Calculations on holes in tetragonal Ba3SiO5 in I4/mcm, No. 140 with r2SCAN+SOC yield a thermoelectric power (TEP) at 900 K with doping of 1e+18 per cubic centimetre of 828 uV/K, a thermoelectric power (TEP) at 900 K with doping of 1e+19 per cubic centimetre of 630 uV/K, a thermoelectric power (TEP) at 900 K with doping of 1e+20 per cubic centimetre of 431 uV/K and a thermoelectric power (TEP) at 900 K with doping of 1e+21 per cubic centimetre of 232 uV/K. With r2SCAN+rVV10, we obtain for melt-quenched amorphous Zn0.7Sn0.21W0.09O1.39 (remark: a learned potential made the glass) a volumetric mass density of 6.160 g/cm^3, a modulus of elasticity of 91.774 GPa, an avg. CN of cations of 4.711, an avg. bond length of 1.999 Å and a formation energy of -1.713 eV/atom. With GGA-PBEsol, we obtain for monoclinic Au3In4 in C2/m, No. 12 a lattice constant a of 7.544 Å, a unit cell dimension b of 4.428 Å, a unit cell dimension c of 9.738 Å, a ρ_calc of 11.09 g/cm^3, a mean nearest-neighbor separation of 2.778 Å and a conventional unit-cell parameter β of 104.8 deg. Calculations on GaSb(001) contacted by TiSi with r²SCAN yield an energy per unit interface area of 1.16 J m⁻². Calculations on orthorhombic AuRhSnS3 in Cmcm, No. 63 with r²SCAN yield an average atomic basin volume of gold from Bader analysis of 26.8 Å^3, an average atomic basin volume of rhodium from Bader analysis of 14.2 Å^3, an average atomic basin volume of tin from Bader analysis of 18.5 Å^3 and an average atomic basin volume of sulfur from Bader analysis of 21.0 Å^3. Calculations on tetragonal Ba2CuFeO3S in P4/nmm, No. 129 (under biaxial strain of -3.6% in the (100) plane) with LAK yield a magnetization M of 0.6 μ_B/atom. With r2SCAN+rVV10, we obtain for amorphous Si4O5N2 (remark: a learned potential made the glass; the cells have voids) an electronic dielectric constant ε_el of 2.64 and a static dielectric constant of 4.84. With r2SCANh, we obtain for monoclinic Sn8MoO12(SO4)7 in C2, No. 5 a volume of 13 A^3/atom. When Ti3Al (P63/mmc) is measured, the density is 4.2 g/cm³. With r²SCAN, we obtain for L12 Ti3Al in Pm-3m a ρ_calc of 4.27 g/cm^3 and a N(E_F) of 0.949 per eV per atom. Calculations on monoclinic C4H12N2O10P2V2 in P21/c, No. 14 with r2SCAN+U+rVV10 yield a N-site V_zz of -2.41 ×10²¹ V/m², an asymmetry parameter η of the N EFG tensor of 0.57, an abs(C_Q) for N of 1.19 MHz, a max. NQR freq. (N) of 1.06 MHz, a V-site V_zz of 6.25 ×10²¹ V/m² and an asymmetry parameter η of the V EFG tensor of 0.52. With r2SCAN+rVV10, we obtain for monoclinic Cu(O2)F3 in P2/m, No. 10 a m_e* at 4° from the (100) plane normal of 1.5 m_0, a conduction-band effective mass along b of 5.3 m_0 and an electron mass 4° off the c-axis of 6.2 m_0. With r²SCAN, we obtain for B2As in C2/m a shear modulus G of 47 GPa and a modulus of elasticity of 108 GPa. With r²SCAN, we obtain for Mg2Cu3Zn in R-3m an asymmetry parameter η of the Zn EFG tensor of 0.00, an abs(C_Q) for Zn of 18.2 MHz and a max. NQR freq. (Zn) of 5.45 MHz. With r2SCAN+U, we obtain for monoclinic MgMnCm2O6 in P21/c, No. 14 an average atomic basin volume of magnesium from Bader analysis of 4.4 Å^3, an average atomic basin volume of manganese from Bader analysis of 6.5 Å^3, a mean Bader volume per curium atom of 16.1 Å^3 and an average atomic basin volume of oxygen from Bader analysis of 11.8 Å^3. With r²SCAN, we obtain for orthorhombic Mg3Zn11 in Immm, No. 71 an average atomic basin volume of magnesium from Bader analysis of 6.5 Å^3 and an average atomic basin volume of zinc from Bader analysis of 18.5 Å^3. With r2SCAN with HSE06 band edges, we obtain for H in an interstitial position in orthorhombic ordered Mg0.75Zn0.25O in Pmmm, No. 47 (in the growth limit that most favours this defect) a ΔH_f (E_F = E_VBM + E_g/2) of 1.86 eV. Calculations on cubic V2SiS4 in Fd-3m, No. 227 with r²SCAN yield a maximum magnetic moment on an individual atom of 2.22 μ_B, a magnetization of 0.00 T and a FM stabilisation energy against the most favourable competing order of -187 meV per magnetic atom. With r²SCAN, we obtain for FeTiN2 in R3m a B_0 of 250 GPa. With r2SCAN shifted to the HSE06 gap, we obtain for Fr2NaAlF6 in R-3m a static refractive index n(0) of 1.52, a high-frequency dielectric constant ε_∞ of 2.31, a refractive index n (λ = 589 nm) of 1.53, a birefringence Δn at long wavelengths of 0.002, a Δn(589 nm) of 0.002 and an Abbe number of 92. With r²SCAN, we obtain for LaCo2GeN in Cmcm (remark: metallic, and in good metals electrons carry most of the heat) a Pugh ratio (K/G) of 1.72, a v_l of 5.42 km/s, a shear-wave speed c_s of 3.10 km/s, an average sound velocity of 3.45 km/s, a Debye temperature θ_D of 418 K and a lower limit of lattice thermal conductivity of 1.1 W/(m·K). Calculations on substitutional vanadium on the Cu site in cubic Tb3Cu3Sb4 in I-43d, No. 220 (in the growth limit that most favours this defect) with r2SCAN with HSE06 band edges (remark: further charges may be stable) yield a ΔH_f (E_F = E_VBM + E_g/2) of 2.19 eV. Calculations on orthorhombic Ti11Pt4Zn9 in Cmmm, No. 65 with r²SCAN yield a N_3d(E_F) of Ti in states/(eV·Ti atom) of 0.72, a N_5d(E_F) of Pt in states/(eV·Pt atom) of 0.19 and a N_3d(E_F) of Zn in states/(eV·Zn atom) of 0.010. With PET-MAD-S 1.6 (machine-learned potential), we obtain for rhombohedral Ga4AlN3Sb2 in R3m, No. 160 a minimum optical phonon frequency ω_min at the Γ point (imaginary modes negative) of -38.84 cm^-1. With r2SCAN+rVV10 with HSE06 band edges, we obtain for Pt vacancy in 1T-PtS2 in P-3m1 (remark: further charges may be stable) a (+2/0) defect level above the top of the valence band of 0.05 eV, a (+2/0) defect level below the bottom of the conduction band of 1.18 eV, a (0/-2) defect level above the top of the valence band of 0.87 eV and a (0/-2) defect level below the bottom of the conduction band of 0.35 eV. Calculations on Ti5C4O in R-3m with r²SCAN yield a L* of 72, a color coordinate a* of -6, a CIELAB b* (+ yellow, − blue) of -5 and a CIELAB chroma C* of 8. With HSE, we obtain for orthorhombic CoNiAg6 in Cmmm, No. 65 a density of states within about 0.2 eV of the Fermi energy of 0.257 states/eV per atom and a largest local spin magnetic moment μ_spin of 2.338 μ_B. With r²SCAN, we obtain for tetragonal Hf2GeAs in P4/mmm, No. 123 a Fermi-level DOS including spin-orbit effects of 0.36 per eV per atom. Calculations on orthorhombic ZnCl2 in Pna21, No. 33 with r2SCAN+rVV10 yield a Zn-site V_zz of -0.42 ×10²¹ V/m², an asymmetry parameter η of the Zn EFG tensor of 0.68, an abs(C_Q) for Zn of 1.23 MHz and a max. NQR freq. (Zn) of 0.342 MHz. With r²SCAN, we obtain for petedunnite (CaZnSi2O6) (T = 600 K) a frequency ω at which the normalized cumulative κ_L reaches 50% of 95 cm^-1 and a frequency ω at which the normalized cumulative κ_L reaches 90% of 497 cm^-1. Calculations on the (102) surface of tetragonal YMnSi in P4/nmm, No. 129 (Si termination above Y and Mn) with r²SCAN yield a Mn magnetic moment (topmost sites, within atomic spheres) of 3.69 μ_B. With PET-OMat-S (machine-learned potential), we obtain for tetragonal PtFe6Ni7 in P4/mmm, No. 123 (under an applied pressure of 3 GPa) a volume of 11 A^3/atom. Calculations on MnFe2F9 in C2/c with r2SCAN+U yield a volume of 15 A^3/atom.